formula & symmetry & system & method & net magnetization [Bohr magnetons per atom] \\
\hline
orthorhombic AcPuO5 & Immm & - & r²SCAN & 0.00 \\
hexagonal WVS2Te2 & P-6m2 & FM & r²SCAN & 0.19 \\
triclinic BiRuO5 & P1 & - & r2SCAN+rVV10 & 0.00 \\
monoclinic Y4Co4Al & C2/m & - & r²SCAN & 0.00 \\
trigonal ScTi4N4 & P-3m1 & - & r²SCAN & 0.00 \\
tetragonal CeTaSbO & P4/nmm & - & PBEsol+U & 0.17 \\
tetragonal Fe4Al3 & I4/mmm & - & GGA-PBEsol & 1.07 \\
monoclinic C2O2N2Br2 & P21/c & - & r2SCAN+rVV10 & 0.00 \\
monoclinic NaLi2Ni(CO3)(PO4) & P21 & - & r2SCAN+U & 0.00 \\
Na2Ba3Sr3Ca2B6N12 & P-1 & - & HSE & 0.00 \\
TiFe4Ir & F-43m & -1.2% uniaxial strain along [001] & rVV10 & 1.18 \\
hexagonal MgTiNbN3 & P63mc & - & r²SCAN & 0.00 \\